Calculated properties

| Compound | Symmetry | Method | Remark | Result |
|---|---|---|---|---|
| A7 Sb | - | GGA-PBEsol | - | volume of the conventional unit cell (hexagonal axes) 178.9 Å³; number of atoms in the cell 6 |
| Ge4SSeTe2 | Pmm2 | PET-MAD-S 1.6 (machine-learned potential) | - | unit cell volume (8 atoms) 199.7 Å³ |
| KCdFBrCl | Cm | GGA-PBEsol | - | unit-cell volume 1035 Å³; number of formula units Z 8; volume per atom 25.87 Å³ |
| SrCaTiPtO₆ | I4̄ | r2SCAN0 | - | unit cell volume (20 atoms) 230.1 Å³; volume per atom 11.50 Å³ |
| ZrO₂ | R3̄m | HSE06+D3(BJ) | - | volume of the unit cell (hexagonal axes) 352.1 Å³; number of formula units Z 9 |
| CrAsS₂ | C2/m | GGA-PBEsol | doubtful: it relaxed to a cell whose proportions differ from the given one's by over 8% | cell volume V (8 atoms) 146.0 Å³ |
| Zr6FeNi | I4/mmm | r²SCAN | - | unit cell volume (16 atoms) 314.4 Å³ |
| SnWSSe₃ | P3m1 | rVV10 | - | unit-cell volume 138.6 Å³; number of atoms in the cell 6; volume per atom 23.10 Å³ |
| ZrVC | P4/nmm | GGA-PBE | - | volume of the unit cell 81.72 Å³; number of formula units Z 2 |
| SrCeAg₂F₈ | Pmmm | r²SCAN | - | unit cell volume 184.4 Å³; number of atoms in the cell 12; volume per atom 15.37 Å³ |
| V₂MoIr | Fm3̄m | GGA-PBEsol | - | conventional cell volume 218.4 Å³; number of formula units Z 4 |
| Ti₃BC₃ | P4/mmm | GGA-PBEsol | - | unit-cell volume 67.90 Å³; number of formula units Z 1; volume per atom 9.701 Å³ |